Simulation summary

HSE06+D3 gives ZnAlNOF6 [P3] a formation energy of -2.3 eV/atom. LDA gives Ca2HgF6 [Immm] a volume of 13 Å³/atom. r2SCAN predicts that SrICl [P21/m] has a r2SCAN gap without the coupling of 4.96 eV. r2SCAN gives SrAg2Se2 [I4/mmm] an energy above hull of 75 meV/atom, a cohesive energy of 3.47 eV/atom and a density of 6.49 g/cm³. r2SCAN predicts that Ti4ZnGa5 [P4/m] has a states at the Fermi level of 0.53 per eV per atom. r2SCAN gives Zr4SbAsP2 [P-6m2] an elastic constant (C11) of 197 GPa, an elastic constant (C12) of 80.8 GPa, an elastic constant (C13) of 93.4 GPa, an elastic constant (C33) of 224 GPa and an elastic constant (C44) of 117 GPa. r2SCAN+rVV10 predicts that BPBr6 [Pnma] has a mean Bader basin volume (B) of 4.3 Å³, a mean Bader basin volume (P) of 12.8 Å³ and a mean Bader basin volume (Br) of 35.9 Å³. r2SCAN predicts that La2RhIr3Ga4 [P-4m2] has a states at the Fermi level per eV per atom of its element (La 5d) of 0.44, a states at the Fermi level per eV per atom of its element (La 4f) of 0.068, a states at the Fermi level per eV per atom of its element (Rh 4d) of 0.19, a states at the Fermi level per eV per atom of its element (Ir 5d) of 0.39, a states at the Fermi level per eV per atom of its element (Ga 4s) of 0.054 and a states at the Fermi level per eV per atom of its element (Ga 4p) of 0.31. TM gives BeZn2Se2Te [P3m1] (+0.75% biaxial strain in the (10-10) plane) a computed band gap of 0.8 eV. PBEsol gives Ir2Cu2Ag [C2/m] (remark: doubtful: it relaxed to a cell whose proportions differ from the given one's by over 8%) a volume of 14 Å³/atom. r2SCAN+rVV10 predicts that HgCd7S16 [R-3] (temperature: 300) has a lattice thermal conductivity along c at 300 K by the Boltzmann equation in r2SCAN of 1.62 W/(m K). r2SCAN+rVV10 predicts that KNaZrCl6 [P-31c] has an electron mass (in the ab plane) of 15 m_e and an electron mass (along c) of 21 m_e.